Calculated properties

We ran Boltzmann equation in PET-OMat, on a structure that the potential relaxed and DFT didn't on Lu2MgO4 in Fd-3m (temperature: 300) and found that its mean lattice thermal conductivity κ_L at 300 K (BTE, machine learning potential) is 12.47 W/mK, its phonon thermal conductivity in the direction of highest conductivity at 300 K from Boltzmann transport calculations with an ML potential is 12.47 W/mK, its smallest eigenvalue of κ_lat (ML potential, phonon BTE, T = 300 K) is 12.47 W/mK, its highest-to-lowest directional ratio of lattice thermal conductivity κ_l at 300 K obtained by solving the BTE with a machine learning potential (MLP) is 1.00, its isotropic average of κ_l at 300 K in the absence of isotopic disorder (MLFF-based Boltzmann transport calculation) is 12.50 W/mK and its average fractional linewidth Γ/ω at T = 300 K from the phonon BTE with an ML potential is 2.01 %.
We ran Boltzmann equation in PET-MAD, on a structure that the potential relaxed and DFT didn't on MgRh2TiO6 in R3 (temperature: 300) and found that its mean lattice thermal conductivity κ_L at 300 K (BTE, machine learning potential) is 15.85 W/mK, its phonon thermal conductivity in the direction of highest conductivity at 300 K from Boltzmann transport calculations with an ML potential is 17.62 W/mK, its smallest eigenvalue of κ_lat (ML potential, phonon BTE, T = 300 K) is 14.96 W/mK, its highest-to-lowest directional ratio of lattice thermal conductivity κ_l at 300 K obtained by solving the BTE with a machine learning potential (MLP) is 1.18, its isotropic average of κ_l at 300 K in the absence of isotopic disorder (MLFF-based Boltzmann transport calculation) is 15.90 W/mK and its average fractional linewidth Γ/ω at T = 300 K from the phonon BTE with an ML potential is 1.33 %.
When Sm2(CN2)3 in C2/m (temperature: 300) is calculated with Boltzmann equation in PET-OMat, on a structure that the potential relaxed and DFT didn't, the mean lattice thermal conductivity κ_L at 300 K (BTE, machine learning potential) is 6.37 W/mK, the phonon thermal conductivity in the direction of highest conductivity at 300 K from Boltzmann transport calculations with an ML potential is 8.62 W/mK, the smallest eigenvalue of κ_lat (ML potential, phonon BTE, T = 300 K) is 4.94 W/mK, the highest-to-lowest directional ratio of lattice thermal conductivity κ_l at 300 K obtained by solving the BTE with a machine learning potential (MLP) is 1.74, the isotropic average of κ_l at 300 K in the absence of isotopic disorder (MLFF-based Boltzmann transport calculation) is 6.49 W/mK and the average fractional linewidth Γ/ω at T = 300 K from the phonon BTE with an ML potential is 2.68 %.
We ran Boltzmann equation in PET-MAD, on a structure that the potential relaxed and DFT didn't on LaScSe3 in Pnma (temperature: 300) and found that its mean lattice thermal conductivity κ_L at 300 K (BTE, machine learning potential) is 2.17 W/mK, its phonon thermal conductivity in the direction of highest conductivity at 300 K from Boltzmann transport calculations with an ML potential is 2.47 W/mK, its smallest eigenvalue of κ_lat (ML potential, phonon BTE, T = 300 K) is 1.94 W/mK, its highest-to-lowest directional ratio of lattice thermal conductivity κ_l at 300 K obtained by solving the BTE with a machine learning potential (MLP) is 1.28, its isotropic average of κ_l at 300 K in the absence of isotopic disorder (MLFF-based Boltzmann transport calculation) is 2.21 W/mK and its average fractional linewidth Γ/ω at T = 300 K from the phonon BTE with an ML potential is 1.48 %.
When PbInSeI in R3m (temperature: 300) is calculated with Boltzmann equation in PET-MAD, on a structure that the potential relaxed and DFT didn't, the mean lattice thermal conductivity κ_L at 300 K (BTE, machine learning potential) is 0.71 W/mK, the phonon thermal conductivity in the direction of highest conductivity at 300 K from Boltzmann transport calculations with an ML potential is 0.76 W/mK, the smallest eigenvalue of κ_lat (ML potential, phonon BTE, T = 300 K) is 0.61 W/mK, the highest-to-lowest directional ratio of lattice thermal conductivity κ_l at 300 K obtained by solving the BTE with a machine learning potential (MLP) is 1.24, the isotropic average of κ_l at 300 K in the absence of isotopic disorder (MLFF-based Boltzmann transport calculation) is 0.71 W/mK and the average fractional linewidth Γ/ω at T = 300 K from the phonon BTE with an ML potential is 7.80 %.
We ran Boltzmann equation in PET-MAD, on a structure that the potential relaxed and DFT didn't on K4Ag2InAlAs4 in I222 (temperature: 300) and found that its mean lattice thermal conductivity κ_L at 300 K (BTE, machine learning potential) is 0.52 W/mK, its phonon thermal conductivity in the direction of highest conductivity at 300 K from Boltzmann transport calculations with an ML potential is 0.56 W/mK, its smallest eigenvalue of κ_lat (ML potential, phonon BTE, T = 300 K) is 0.47 W/mK, its highest-to-lowest directional ratio of lattice thermal conductivity κ_l at 300 K obtained by solving the BTE with a machine learning potential (MLP) is 1.20, its isotropic average of κ_l at 300 K in the absence of isotopic disorder (MLFF-based Boltzmann transport calculation) is 0.52 W/mK and its average fractional linewidth Γ/ω at T = 300 K from the phonon BTE with an ML potential is 7.10 %.
We ran Boltzmann equation in PET-MAD, on a structure that the potential relaxed and DFT didn't on Sn8Ge in Immm (temperature: 300) and found that its mean lattice thermal conductivity κ_L at 300 K (BTE, machine learning potential) is 3.59 W/mK, its phonon thermal conductivity in the direction of highest conductivity at 300 K from Boltzmann transport calculations with an ML potential is 4.69 W/mK, its smallest eigenvalue of κ_lat (ML potential, phonon BTE, T = 300 K) is 1.78 W/mK, its highest-to-lowest directional ratio of lattice thermal conductivity κ_l at 300 K obtained by solving the BTE with a machine learning potential (MLP) is 2.64, its isotropic average of κ_l at 300 K in the absence of isotopic disorder (MLFF-based Boltzmann transport calculation) is 3.64 W/mK and its average fractional linewidth Γ/ω at T = 300 K from the phonon BTE with an ML potential is 1.37 %.
Measurements on ZnS (F-43m) find a thermal conductivity of 0.27 W/(cm K) (cubic, 300 K). We ran Boltzmann equation in PET-MAD, on a structure that the potential relaxed and DFT didn't on cubic zinc sulfide (temperature: 300) and found that its mean lattice thermal conductivity κ_L at 300 K (BTE, machine learning potential) is 44.71 W/mK, its phonon thermal conductivity in the direction of highest conductivity at 300 K from Boltzmann transport calculations with an ML potential is 44.71 W/mK, its smallest eigenvalue of κ_lat (ML potential, phonon BTE, T = 300 K) is 44.71 W/mK, its highest-to-lowest directional ratio of lattice thermal conductivity κ_l at 300 K obtained by solving the BTE with a machine learning potential (MLP) is 1.00, its isotropic average of κ_l at 300 K in the absence of isotopic disorder (MLFF-based Boltzmann transport calculation) is 51.32 W/mK and its average fractional linewidth Γ/ω at T = 300 K from the phonon BTE with an ML potential is 1.84 %.